DFT results

Q: What does SevenNet-0 (machine-learned potential) give for AsNbO4 (P-4m2, #115)?
A: The conventional cell volume is 69.26 Å³ and the number of formula units Z is 1.

Q: What does PBE give for potassium tetrabromopalladate(II) (P4/mmm, #123)?
A: The conventional cell volume (Z = 1) is 251.9 Å³.

Q: What does PBEsol give for ScAuSe2 (R3m, #160)?
A: The conventional cell volume (hexagonal axes) is 273.4 Å³ and the number of atoms in the cell is 12.

Task: estimate the r2SCAN result for Mo4ZnGeC2 (P-6m2).
Answer: conventional cell volume 105.8 Å³, number of formula units Z 1 and volume per atom 13.23 Å³

Q: What does r2SCAN give for ThMoTe2O9 (C2/c)?
A: The conventional cell volume (104 atoms) is 1561 Å³.

Q: What does r2SCAN give for BaGe2O4 (P-1)?
A: The conventional cell volume is 469.0 Å³ and the number of formula units Z is 4.

Q: What does r2SCAN give for NiRhGe2 (Pmc21, #26)?
A: The conventional cell volume is 113.8 Å³ and the number of formula units Z is 2.

Task: estimate the SevenNet-l3i5 (machine-learned potential) result for Cs3BrI2 (P-3m1).
Answer: conventional cell volume 343.1 Å³ and number of atoms in the cell 6